DFT results

BaInCu2 (R3m); HSE06; stiffness matrix element C44 -1.42 GPa
VCuCd2 (P4/mmm); r2SCAN (remark: not the ground state; doubtful); stiffness matrix element C44 51.52 GPa; polycrystalline Poisson's ratio ν (Hill average) 0.330; aggregate compressional wave velocity V_P 4.041 km/s; transverse wave speed c_T in a polycrystalline solid 2.036 km/s; Debye temperature from elastic wave velocities 262.8 K
Li (Im-3m); vdW-DF2 (remark: from a calculation that gave no moduli); stiffness matrix element C44 11.1 GPa; stiffness matrix element C66 11.1 GPa; vs measured: C44 10.8 GPa (single crystal)
Ni2CuAl3 (P3m1); MACE-MPA-0 (machine-learned potential); stiffness matrix element C44 48.51 GPa; polycrystalline Poisson's ratio ν (Hill average) 0.333; aggregate compressional wave velocity V_P 5.734 km/s; transverse wave speed c_T in a polycrystalline solid 2.869 km/s; Debye temperature from elastic wave velocities 406.2 K
TaRu3 (Pm-3m), on the lattice of VRu3; HISS; stiffness matrix element C44 281.7 GPa; polycrystalline Poisson's ratio ν (Hill average) 0.336; aggregate compressional wave velocity V_P 6.735 km/s; transverse wave speed c_T in a polycrystalline solid 3.344 km/s; Debye temperature from elastic wave velocities 474.9 K
MgCdZn2Te4 (R3m); PET-MAD-S 1.6 (machine-learned potential); stiffness matrix element C44 14.82 GPa; polycrystalline Poisson's ratio ν (Hill average) 0.310; aggregate compressional wave velocity V_P 3.544 km/s; transverse wave speed c_T in a polycrystalline solid 1.858 km/s; Debye temperature from elastic wave velocities 196.2 K
Mg2KAlTe4 (I-42m); SevenNet-0 (machine-learned potential) (remark: doubtful: it relaxed to a cell whose proportions differ from the given one's by over 8%); stiffness matrix element C44 8.19 GPa; polycrystalline Poisson's ratio ν (Hill average) 0.412; aggregate compressional wave velocity V_P 3.042 km/s; transverse wave speed c_T in a polycrystalline solid 1.177 km/s; Debye temperature from elastic wave velocities 120.2 K
KInF3 (R-3); SevenNet-l3i5 (machine-learned potential); stiffness matrix element C44 11.05 GPa; polycrystalline Poisson's ratio ν (Hill average) 0.340; aggregate compressional wave velocity V_P 3.490 km/s; transverse wave speed c_T in a polycrystalline solid 1.719 km/s; Debye temperature from elastic wave velocities 213.6 K
CdHg2ZnTe4 (R3m); PBEsol; stiffness matrix element C44 13.56 GPa; polycrystalline Poisson's ratio ν (Hill average) 0.341; aggregate compressional wave velocity V_P 3.038 km/s; transverse wave speed c_T in a polycrystalline solid 1.491 km/s; Debye temperature from elastic wave velocities 155.7 K
Fe6InSb (P4/mmm); PET-OMat-S (machine-learned potential); stiffness matrix element C44 82.92 GPa; polycrystalline Poisson's ratio ν (Hill average) 0.295; aggregate compressional wave velocity V_P 4.730 km/s; transverse wave speed c_T in a polycrystalline solid 2.550 km/s; Debye temperature from elastic wave velocities 353.9 K
FeBi2 (I4/mcm); PET-OMat-S (machine-learned potential); stiffness matrix element C44 13.38 GPa; polycrystalline Poisson's ratio ν (Hill average) 0.384; aggregate compressional wave velocity V_P 2.879 km/s; transverse wave speed c_T in a polycrystalline solid 1.248 km/s; Debye temperature from elastic wave velocities 146.1 K
Ca2CrO3I (P4/nmm); LDA; stiffness matrix element C44 17.77 GPa; highest spin magnetic moment among all atomic sites 2.268 μ_B; MAE (positive for easy axis) 0.002 meV per atom; K_u 0.019 MJ/m³; orbital moment m_orb of the most strongly magnetic element -0.030 μ_B; polycrystalline Poisson's ratio ν (Hill average) 0.246
SrCu4Sb4 (I4/m); PET-OMAD-S (machine-learned potential); stiffness matrix element C44 19.48 GPa; polycrystalline Poisson's ratio ν (Hill average) 0.348; aggregate compressional wave velocity V_P 3.406 km/s; transverse wave speed c_T in a polycrystalline solid 1.647 km/s; Debye temperature from elastic wave velocities 198.3 K
Cu3O2 (R-3m); MACE-MPA-0 (machine-learned potential); stiffness matrix element C44 10.46 GPa; polycrystalline Poisson's ratio ν (Hill average) 0.353; aggregate compressional wave velocity V_P 2.914 km/s; transverse wave speed c_T in a polycrystalline solid 1.390 km/s; Debye temperature from elastic wave velocities 193.7 K
RaBe2P2 (I4/mmm); PET-MAD-S 1.6 (machine-learned potential); stiffness matrix element C44 38.18 GPa; polycrystalline Poisson's ratio ν (Hill average) 0.234; aggregate compressional wave velocity V_P 4.670 km/s; transverse wave speed c_T in a polycrystalline solid 2.751 km/s; Debye temperature from elastic wave velocities 338.9 K
HfZr2Ga2 (P4/mbm); SevenNet-l3i5 (machine-learned potential); stiffness matrix element C44 34.65 GPa; polycrystalline Poisson's ratio ν (Hill average) 0.380; aggregate compressional wave velocity V_P 4.454 km/s; transverse wave speed c_T in a polycrystalline solid 1.960 km/s; Debye temperature from elastic wave velocities 242.9 K